rev-vdW-DF2 predicts that HfZrS2Te2 (space group Cm) has a conventional cell volume (12 atoms) of 320.6 Å³.
r2SCAN+SOC gives Ta2W2Mo (space group C2/m) a conventional cell volume of 165.5 Å³ and a number of atoms in the cell of 10.
r2SCAN+rVV10 predicts that KLi2PS4 (space group I-42m) has a cell volume V (16 atoms) of 335.7 Å³.
r2SCAN+rVV10 predicts that CdBe4Te5 (space group Imm2) has a volume of the conventional unit cell (Z = 6) of 1468 Å³ and a volume per atom of 24.47 Å³.
SevenNet-l3i5 (machine-learned potential) predicts that Zr10Al3Sb3 (space group P-62m) has a unit cell volume of 349.9 Å³ and a number of formula units Z of 1.
DFT (r2SCAN) predicts that KCuHfS3 (space group Cmcm) has a unit cell volume of 509.9 Å³, a number of atoms in the cell of 24 and a volume per atom of 21.25 Å³.
WC gives iridium monosilicide (space group P213) a unit cell volume of 106.5 Å³ and a number of formula units Z of 4.
MACE-MPA-0 (machine-learned potential) gives Lu2SSe2 (space group P-6m2) a cell volume V of 142.5 Å³, a number of atoms in the cell of 5 and a volume per atom of 28.49 Å³.
DFT (r2SCAN) gives RhAgCu4 (space group F-43m) a cell volume of 307.4 Å³ and a number of atoms in the cell of 24.
DFT (r2SCAN) gives Li2AgF6 (space group P-1) a volume of the unit cell (18 atoms) of 229.1 Å³.
DFT (PBEsol) predicts that Zr3O3N2 (space group P-1) has a cell volume of 225.3 Å³ and a number of atoms in the cell of 16.
DFT-LDA gives rock-salt ScAs (space group Fm-3m) a volume of the conventional unit cell (Z = 4) of 154.0 Å³.
DFT-LDA gives Mo2SSe2Te (space group P3m1) a unit cell volume of 119.0 Å³ and a number of formula units Z of 1.
SevenNet-0 (machine-learned potential) predicts that Y2NiP (space group Amm2) has a cell volume (Z = 2) of 162.9 Å³ and a volume per atom of 20.37 Å³.
r2SCAN+rVV10 gives CaMgBe2Te4 (space group I-4) a unit cell volume (16 atoms) of 464.8 Å³ and a volume per atom of 29.05 Å³.
DFT (r2SCAN) predicts that ScMgAg2 (space group P4/mmm) has a unit-cell volume of 76.32 Å³ and a number of formula units Z of 1.